Calculated properties

| compound | symmetry | theory | result |
|---|---|---|---|
| Ba3Mg3AsP2H3 | R3 | HISS | lowest optical phonon at the zone centre (negative if imaginary) 69.57 cm⁻¹ |
| V4Co5 | I4/mmm | DFT-r2SCAN | largest spin moment within a sphere 1.25 μB; best other order less best altermagnet -51 meV per magnetic atom |
| SrZn2Cl6 | C2/c | r2SCAN+rVV10 | quadrupole coupling size (Zn) 14.1 MHz; highest NQR line (Zn) 4.13 MHz |
| SrMg10Zn2 | Fmmm | DFT-r2SCAN | bulk modulus 40 GPa |